Calculated properties

TlHg2PdBr8 (P-1) was studied in r2SCAN+rVV10, where its net spin moment equals 0.0 μB per atom.